## WNb3 (P2/m)
PET-OMat-S (machine-learned potential) results
volume of the unit cell: 70.59 Å³
number of atoms in the cell: 4

## Ca4VO5 (R-3m)
DFT (r2SCAN) results
volume of the unit cell (hexagonal axes, Z = 6): 770.4 Å³
volume per atom: 12.84 Å³

## CaSnSeTe (Pmm2)
DFT (r2SCAN) results
volume of the unit cell: 122.3 Å³
number of atoms in the cell: 4

## LiBi2SbO6 (C2/c)
hybrid DFT (HSE06) results
volume of the unit cell (40 atoms): 529.2 Å³